Simulation summary

r²SCAN+rVV10 run on Hf2NbIn (space group Cmcm) finished: unit cell volume = 326.2 Å³, number of atoms in the cell = 16
r²SCAN+U run on Mo1 Nb3 O24 P6 (space group R3) finished: unit-cell volume (hexagonal axes, 102 atoms) = 1462 Å³
MACE-MPA-0 (machine-learned potential) run on Bi4 S2 Se1 Te3 (space group Imm2) finished: volume of the unit cell (20 atoms) = 618.3 Å³
r2SCAN run on Hf1 Sc1 Se4 Tl1 (space group Pnma) finished: unit cell volume (Z = 4) = 714.8 Å³
r2SCAN run on Nb1 Ti4 Zn1 (space group C2/m) finished: unit-cell volume (Z = 2) = 199.6 Å³
r2SCAN run on Mg1 O4 Sn3 (space group Cm) finished: unit cell volume = 277.1 Å³, number of atoms in the cell = 16
r²SCAN+rVV10 run on MnIn2SeS3 (space group P1) finished: unit cell volume = 177.0 Å³, number of formula units Z = 1
PBEsol run on Mg1 Pb1 Se2 (space group C2/m) finished: unit-cell volume = 391.2 Å³, number of atoms in the cell = 16, volume per atom = 24.45 Å³
r2SCAN run on Al2 Hf3 In2 Ti1 (space group I4mm) finished: volume of the conventional unit cell (16 atoms) = 309.5 Å³
LDA run on Co1 Ru3 (space group Pmm2) finished: unit cell volume (Z = 1) = 49.24 Å³
r2SCAN run on CuInSiS4 (space group I-4) finished: unit cell volume (Z = 2) = 305.1 Å³
HSEsol run on KPrMo2O8 (space group C2/c) finished: volume of the unit cell (48 atoms) = 666.2 Å³